Computed values

Task: estimate the DFT (r2SCAN) result for MgIr4Zn2Ge [P4/mmm].
Answer: E_above_hull 5 meV/atom, E_coh 4.96 eV/atom, DOS at the Fermi level 0.22 per eV per atom, bare electronic specific heat coefficient γ 4.24 mJ/(mol K²), density 14.96 g/cm3 and formation energy per atom including spin-orbit coupling -0.301 eV/atom

Q: What does DFT (r2SCAN) give for Y2HfGe2 [P4/mbm]?
A: The E_above_hull is 118 meV/atom, the E_coh is 5.28 eV/atom, the DOS at the Fermi level is 0.61 per eV per atom, the bare electronic specific heat coefficient γ is 7.20 mJ/(mol K²), the density is 7.36 g/cm3 and the formation energy per atom including spin-orbit coupling is -0.807 eV/atom.

Q: What does DFT (r2SCAN) give for BaAgGe [Pmma]?
A: The E_above_hull is 49 meV/atom, the E_coh is 3.39 eV/atom, the DOS at the Fermi level is 0.30 per eV per atom, the bare electronic specific heat coefficient γ is 2.16 mJ/(mol K²) and the density is 6.07 g/cm3.

Task: estimate the DFT (r2SCAN) result for Ca5Cu2Au [I4/mcm].
Answer: E_above_hull 11 meV/atom, E_coh 3.00 eV/atom, DOS at the Fermi level 0.55 per eV per atom, bare electronic specific heat coefficient γ 10.32 mJ/(mol K²), density 4.05 g/cm3 and formation energy per atom including spin-orbit coupling -0.301 eV/atom

Task: estimate the DFT (r2SCAN) result for Sc5PSe5 [C2/m].
Answer: E_above_hull 4 meV/atom, E_coh 5.21 eV/atom, DOS at the Fermi level 0.34 per eV per atom, bare electronic specific heat coefficient γ 8.9 mJ/(mol K²) and density 4.56 g/cm3

Task: estimate the DFT (r2SCAN) result for La3Ir3Zn2 [Cmcm].
Answer: E_above_hull 66 meV/atom, E_coh 5.16 eV/atom, DOS at the Fermi level 0.54 per eV per atom, bare electronic specific heat coefficient γ 10.16 mJ/(mol K²), density 10.58 g/cm3 and formation energy per atom including spin-orbit coupling -0.623 eV/atom

Q: What does DFT (r2SCAN) give for La2Ru3B5 [C2]?
A: The E_above_hull is 42 meV/atom, the E_coh is 6.33 eV/atom, the DOS at the Fermi level is 0.45 per eV per atom, the bare electronic specific heat coefficient γ is 10.6 mJ/(mol K²) and the density is 7.30 g/cm3.

Q: What does DFT (r2SCAN) give for RuAl12 [Im-3]?
A: The E_above_hull is 5 meV/atom, the E_coh is 3.98 eV/atom, the DOS at the Fermi level is 0.26 per eV per atom, the bare electronic specific heat coefficient γ is 7.9 mJ/(mol K²) and the density is 3.39 g/cm3.